| compound | symmetry | method | result |
|---|---|---|---|
| VPdGa2 | P4/mmm | DFT-r2SCAN | field gradient Vzz (V) 0.51 ×10²¹ V/m²; field gradient's asymmetry (V) 0.00; quadrupole coupling size (V) 0.641 MHz; highest NQR line (V) 0.137 MHz; field gradient Vzz (Pd) 6.94 ×10²¹ V/m²; field gradient's asymmetry (Pd) 0.00 |
| Na3Ce2ThS6 | C2/m | DFT-r2SCAN | field gradient Vzz (Th) 5.72 ×10²¹ V/m²; field gradient's asymmetry (Th) 0.20; quadrupole coupling size (Th) 430 MHz; highest NQR line (Th) 128 MHz |
| CsCo2Cl6 | #12 | r2SCAN+U+rVV10 | field gradient Vzz (Cs) -4.16 ×10²¹ V/m²; field gradient's asymmetry (Cs) 0.89; quadrupole coupling size (Cs) 0.345 MHz; highest NQR line (Cs) 0.068 MHz; field gradient Vzz (Co) 9.07 ×10²¹ V/m²; field gradient's asymmetry (Co) 0.05 |
| CsK(SH)2 | Pm | r2SCAN+rVV10 | field gradient Vzz (Cs) 1.37 ×10²¹ V/m²; field gradient's asymmetry (Cs) 0.81; quadrupole coupling size (Cs) 0.114 MHz; highest NQR line (Cs) 0.023 MHz; field gradient Vzz (K) 0.44 ×10²¹ V/m²; field gradient's asymmetry (K) 0.55 |